First-principles data

La4Au2N (I4/mmm) was studied in r²SCAN, where its worst-axis resistivity scaling figure of merit ρ_0 × λ equals 77.9 ×10⁻¹⁶ Ω m².
Within r²SCAN, B19 VPt (Pmma) (+3% uniaxial strain along [001]) is found to have a maximum distance from Pt to its first-shell neighbors of 2.861 Å and a mean lateral strain ε_lat of -0.732 %.
Zr2Si (I4/mcm) was studied in r²SCAN, where its K_0 equals 132 GPa.
Mn5Al2SiB2 (P4/mbm) was studied in r²SCAN, where its net magnetization equals 0.94 T and its spin polarization at the Fermi level equals -62 %.
Within r2SCAN+rVV10 and r2SCAN, BaV2O2F8 (P-1) is found to have a frequency of the strongest IR mode of 634 cm⁻¹, an absolute infrared intensity of the most intense band of 1194 km/mol, a total integrated IR intensity of 4519 km/mol and a maximum polar LO phonon wavenumber of 1122 cm⁻¹.
Ti2ZnGe (P4/mmm) was studied in r2SCAN+rVV10, where its volume per atom equals 15 Å3/atom.
Within r2SCAN+U, YNi(SO4)(OH)3 (Pnma) is found to have an electron effective mass along a of 43 m_0.
Within CAM-B3LYP, SrGeSb2O8 (C2/m) is found to have a Debye temperature from elastic wave velocities of 364.8 K.
Within r²SCAN, Na14Al4O13 (P21/c) is found to have an electron band mass of 0.45 m_0.
Within r²SCAN, CuAgSn (F-43m) is found to have a volume per atom of 19 Å3/atom.
C7H10BrNO4S (P-1) was studied in r2SCAN+rVV10, where its electron effective mass for density of states calculations equals 3.5 m_0, its effective density of states in the conduction band at 300 K equals 1.6e+20 cm⁻³, its energy distance from the lowest conduction band to the next equals 0.06 eV, its m_h equals 5.7 m_0, its hole density-of-states effective mass equals 5.0 m_0 and its effective density of states in the valence band at 300 K equals 2.8e+20 cm⁻³.
Within PET-MAD-S 1.6 (machine-learned potential), Ta2Nb (I4/mmm) is found to have a K_0 of 125 GPa.